{"formula": "TaNi3", "sg": "P21/m", "xc": "revTPSS", "formation energy [eV per atom]": -0.4}
{"formula": "AgInGeSe4", "sg": "I-4", "case": "p-type carriers", "xc": "r2SCAN + SOC", "Seebeck coefficient at 300 K (doping 1e+18 per cm³) [μV/K]": 573, "Seebeck coefficient at 300 K (doping 1e+19 per cm³) [μV/K]": 378, "Seebeck coefficient at 300 K (doping 1e+20 per cm³) [μV/K]": 203, "Seebeck coefficient at 300 K (doping 1e+21 per cm³) [μV/K]": 89}
{"formula": "Ba2SrIn2Sb4", "sg": "C2/m", "xc": "r2SCAN+rVV10", "interband ε2 (3 eV)": 17, "interband ε2 (5 eV)": 7.4}
{"formula": "LuNbO4", "sg": "P2/c", "case": "interstitial H", "xc": "r2SCAN with HSE06 band edges", "transition level above valence band (+1/-1) [eV]": 3.90, "transition level below conduction band (+1/-1) [eV]": 1.07}
{"formula": "Zr2ZnSi2As2", "sg": "P-4m2", "xc": "DFT (PBEsol)", "density [g/cm³]": 6.03, "energy above competing phases [meV/atom]": -2, "states at Fermi level [per eV per atom]": 0.22}
{"formula": "Ca2Au2Sn3", "sg": "C2/m", "xc": "r2SCAN meta-GGA", "resistivity times mean free path along worst axis [×10⁻¹⁶ Ω m²]": 20.8}
{"formula": "DyMnSi", "sg": "Cmcm", "xc": "r2SCAN meta-GGA", "density [g/cm³]": 6.72, "states at Fermi level [per eV per atom]": 0.57}
{"formula": "Mn2GeSe4", "sg": "I-42m", "xc": "r2SCAN meta-GGA", "remark": "doubtful: it relaxed to a cell whose proportions differ from the given one's by over 8%", "mean electron effective mass [electron masses]": 0.89}
{"formula": "CsSb4O6Br", "sg": "P6/mmm", "xc": "r2SCAN+rVV10 shifted to the HSE06 gap", "refractive index at 589 nm (across c)": 2.09, "refractive index at 589 nm (along c)": 1.92}
{"formula": "Ti3Nb2Mo", "sg": "P21/m", "xc": "r2SCAN meta-GGA", "interband ε2 (3 eV)": 19, "interband ε2 (5 eV)": 11}
{"formula": "Mg2Pt3Al", "sg": "Cmmm", "xc": "r2SCAN meta-GGA", "volume [Å³ per atom]": 15}
{"formula": "PdAu2Zn2", "sg": "R-3m", "case": "biaxially strained by -1.5% in the (0001) plane", "xc": "HSE06 hybrid DFT", "lowest optical phonon at the zone centre (negative if imaginary) [cm⁻¹]": 100.2}
{"formula": "ordered Mg0.25Zn0.75S", "sg": "P-43m", "case": "Bi_S defect, substituted fraction x = 1/16", "xc": "LDA+U", "net spin moment of the cell [μB]": 1, "largest spin moment on one atom [μB]": 0.239}
{"formula": "MnTe2O5", "sg": "Pbcn", "xc": "r2SCAN+U", "bulk over shear modulus": 2.07, "longitudinal sound speed [km/s]": 4.33, "transverse sound speed [km/s]": 2.35, "mean sound speed [km/s]": 2.62, "Debye temperature [K]": 313, "minimum lattice thermal conductivity [W/(m K)]": 0.81}
{"formula": "Ti6VTe2", "sg": "P-62m", "xc": "r2SCAN meta-GGA", "mean Bader charge (Ti) [e]": 0.84, "mean Bader charge (V) [e]": -1.66, "mean Bader charge (Te) [e]": -1.69}
{"formula": "La2Rh5Zn2Bi", "sg": "P4/mbm", "xc": "r2SCAN meta-GGA", "volume [Å³ per atom]": 18}
{"formula": "Tl2Ge2O7", "sg": "Fd-3m", "xc": "r2SCAN meta-GGA", "energy above hull [meV/atom]": 0.0, "cohesive energy [eV/atom]": 4.24, "density [g/cm³]": 9.07, "formation energy with spin-orbit coupling [eV/atom]": -1.332}
{"formula": "AgIn2Po3At", "sg": "Cm", "xc": "r2SCAN+rVV10", "electrons per atom (filled shells, Ag 4d)": 9.9, "band centre from the valence band top (filled shells, Ag 4d) [eV]": -3.98, "electrons per atom (filled shells, In 5s)": 1.2, "band centre from the valence band top (filled shells, In 5s) [eV]": -5.82, "electrons per atom (filled shells, In 5p)": 1.7, "band centre from the valence band top (filled shells, In 5p) [eV]": -4.20}
{"formula": "NiP2TeO8", "sg": "P-1", "xc": "r2SCAN+U", "energy above hull [meV/atom]": 57, "density [g/cm³]": 3.89, "formation energy with spin-orbit coupling [eV/atom]": -1.905}
{"formula": "Zr6AgAu", "sg": "Pm-3", "xc": "r2SCAN meta-GGA", "shear modulus [GPa]": 46.4, "Young's modulus [GPa]": 123, "Poisson ratio": 0.32, "density [g/cm³]": 8.37, "hydrostatic bulk modulus [GPa]": 114, "universal anisotropy index": 0.63}
{"formula": "ordered ReS0.5Te1.5", "sg": "P-1", "case": "two-dimensional crystal, 1L", "xc": "r2SCAN+D3(BJ)", "cleavage energy [J/m²]": 0.4}
{"formula": "Tb16WP15", "sg": "Im-3m", "xc": "DFT (PBEsol)", "formation energy [eV per atom]": -1.4}
{"formula": "(101) Ni5B3 surface", "sg": "I4/mcm", "case": "ISPIN = 1", "xc": "r2SCAN meta-GGA", "work function [eV]": 5.1}
{"formula": "ordered Zr0.5Ti2.5Nb", "sg": "Fmm2", "xc": "r2SCAN meta-GGA", "states at the Fermi level [per eV per atom]": 0.96}
{"formula": "BaN", "sg": "C2/m", "xc": "r2SCAN+rVV10", "formation energy [eV per atom]": -0.7}
{"formula": "Th(NO3)2(OH)2·2H2O", "sg": "C2/c", "case": "p-type carriers", "xc": "r2SCAN + SOC", "remark": "The holes are so heavy that they may hop rather than move in bands, which the calculation assumes", "highest power factor over relaxation time (300 K) [×10¹⁰ W/(m K² s)]": 4.3, "highest power factor over relaxation time (600 K) [×10¹⁰ W/(m K² s)]": 4.1, "highest power factor over relaxation time (900 K) [×10¹⁰ W/(m K² s)]": 4.0}
{"formula": "zircon-type ZrSiO4", "sg": "I41/amd", "case": "F diffusing interstitially, q=-1", "xc": "HSE06 hybrid DFT", "migration barrier (along [0 0 1]) [eV]": 0.06}
{"formula": "HfZrTiPd4As4", "sg": "Pm", "xc": "r2SCAN meta-GGA", "field gradient Vzz (Hf) [×10²¹ V/m²]": 10.7, "field gradient's asymmetry (Hf)": 0.75, "quadrupole coupling size (Hf) [MHz]": 872, "highest NQR line (Hf) [MHz]": 176, "field gradient Vzz (Zr) [×10²¹ V/m²]": -2.93, "field gradient's asymmetry (Zr)": 0.24}
{"formula": "BaSrHfS4", "sg": "I4mm", "xc": "HSE06 hybrid DFT", "electronic permittivity": 5.84, "refractive index": 2.42, "birefringence": 0.092, "reflectance below the gap": 0.172, "electronic polarisability [Å³ per formula unit]": 27.2}
{"formula": "LiIn2SbTe2", "sg": "I-4m2", "case": "biaxially strained by -1.5% in the (110) plane", "xc": "HSE06 hybrid DFT", "lattice constant a [Å]": 4.562, "lattice constant c [Å]": 19.18, "density [g/cm³]": 5.106, "mean distance to the nearest neighbour [Å]": 2.768, "shortest distance from Li to its first shell of neighbours [Å]": 2.730, "longest distance from Li to its first shell of neighbours [Å]": 2.730}
{"formula": "monoclinic HfO2", "sg": "P21/c", "case": "Al on Hf's site next to Ba on Hf's site", "xc": "r2SCAN meta-GGA", "remark": "the host may rearrange around Al_Hf–Ba_Hf(-1)", "transition level above valence band (-1/-3) [eV]": 1.51}
{"formula": "Sb2STe2", "sg": "P2/m", "case": "-2% uniaxial strain along [010]", "xc": "HSE06+D3", "calculated smallest direct gap [eV]": 0.680, "median energy of the optical transitions [eV]": 2.315, "energy relative to the unstrained cell [meV/atom]": 2.606, "uniaxial stress, positive in tension [GPa]": -1.399}